Simulation summary

* Mg2InN (P63/mmc): r2SCAN meta-GGA bulk modulus K 66 GPa
* AuSn2In (P4/mmm): PET-MAD-S 1.6 (machine-learned potential) bulk modulus K 61 GPa
* Zr4GaCdC2 (P-6m2): SevenNet-l3i5 (machine-learned potential) bulk modulus K 103 GPa
* Mg2SnSiO6 (R3): rigid-ion Morse (force field) bulk modulus K 163 GPa